Calculated properties

Calculations on ordered Ba0.5Ca0.5Nb2O6 (space group P4/mmm) with DFT (r2SCAN) yield a me* in the ab plane of 0.45 m₀ and an electron mass parallel to the c-axis of 0.48 m₀.
With DFT (r2SCAN), we obtain for LiBaAcO3 (space group Cmcm) an electron effective mass along the a axis of 0.44 m₀, an electron effective mass me* along the b direction of 0.69 m₀ and an electron mass parallel to the c-axis of 0.93 m₀.
With r2SCAN+rVV10, we obtain for Ba2SeCl2 (space group P-3m1) a me* in the ab plane of 0.68 m₀ and an electron mass parallel to the c-axis of 0.61 m₀.
Calculations on CuFrO (space group Cmcm) with r2SCAN+rVV10 yield an electron mass parallel to the c-axis of 0.32 m₀, an electron effective mass me* along the b direction of 0.64 m₀ and an electron effective mass along the a axis of 3.6 m₀.